First-principles data

HgAs2 [P-3m1], electrons; HSE06 with spin–orbit coupling; 300 K Seebeck coefficient when doped to 1e+18 carriers per cubic centimeter -418 μV/K; 300 K Seebeck coefficient when doped to 1e+19 carriers per cubic centimeter -233 μV/K; 300 K Seebeck coefficient when doped to 1e+20 carriers per cubic centimeter -83 μV/K; 300 K Seebeck coefficient when doped to 1e+21 carriers per cubic centimeter -30 μV/K